CaBaBO3F (P-6, no. 174) | MS1 | unit cell volume (7 atoms): 106.2 Å³
MgHg2Zn3Se6 (P31m) | PET-OMat-S+D3(BJ) (machine-learned potential) | unit cell volume: 303.9 Å³ | number of atoms in the cell: 12 | volume per atom: 25.33 Å³
MnCuCl3 (R-3, no. 148) | r2SCAN+U+rVV10 | unit cell volume (hexagonal axes, Z = 6): 625.5 Å³
BiTe2Br4 (P-1) | r2SCAN+rVV10 | unit cell volume (Z = 2): 492.1 Å³